Computed values

LiSrAcS3 in P21/m by r2SCAN+SOC -> valence spin splitting 0.00 meV, valence spin splitting coefficient α 0.00 eV Å, conduction spin splitting 0.00 meV, conduction spin splitting coefficient α 0.00 eV Å
orthorhombic K3LuAs2 in Ibam by r2SCAN+SOC -> valence spin splitting 0.00 meV, valence spin splitting coefficient α 0.00 eV Å, conduction spin splitting 0.00 meV, conduction spin splitting coefficient α 0.00 eV Å
hexagonal Cs4Li2BiSb in P-6m2 by r2SCAN+SOC -> valence spin splitting 0.00 meV, conduction spin splitting 0.00 meV
triclinic disilver dimolybdate in P-1 by r2SCAN+SOC -> valence spin splitting 0.00 meV, valence spin splitting coefficient α 0.00 eV Å, conduction spin splitting 0.00 meV, conduction spin splitting coefficient α 0.00 eV Å
monoclinic Cu2CdGeTe2Se2 in C2 by r2SCAN+SOC -> valence spin splitting 49 meV, valence spin splitting coefficient α 2.0 eV Å, conduction spin splitting 37 meV, conduction spin splitting coefficient α 2.1 eV Å
monoclinic aluminum orthoniobate in C2/m by r2SCAN+SOC -> valence spin splitting 0.00 meV, valence spin splitting coefficient α 0.00 eV Å, conduction spin splitting 0.00 meV, conduction spin splitting coefficient α 0.00 eV Å
Be2SnSiP4 in I-4 by r2SCAN+SOC -> valence spin splitting 0.00 meV, conduction spin splitting 0.00 meV
KSeH in P21/m by r2SCAN+SOC -> valence spin splitting 0.00 meV, valence spin splitting coefficient α 0.00 eV Å, conduction spin splitting 0.00 meV, conduction spin splitting coefficient α 0.00 eV Å
monoclinic In2HfI2Br4 in C2/m by r2SCAN+SOC -> valence spin splitting 0.00 meV, valence spin splitting coefficient α 0.00 eV Å, conduction split off energy 0.24 eV, conduction spin splitting 0.00 meV, conduction spin splitting coefficient α 0.00 eV Å
monoclinic K2VO2(PO4) in P2_1/c by r2SCAN+SOC -> valence spin splitting 0.00 meV, valence spin splitting coefficient α 0.00 eV Å, conduction spin splitting 0.00 meV, conduction spin splitting coefficient α 0.00 eV Å
monoclinic AcAgCl4 in C2/m by r2SCAN+SOC -> valence spin splitting 0.00 meV, valence spin splitting coefficient α 0.00 eV Å, conduction spin splitting 0.00 meV, conduction spin splitting coefficient α 0.00 eV Å
triclinic C16H8Cl2N2O2S2 in P-1 by r2SCAN+SOC -> valence spin splitting 0.00 meV, valence spin splitting coefficient α 0.00 eV Å, conduction spin splitting 0.00 meV, conduction spin splitting coefficient α 0.00 eV Å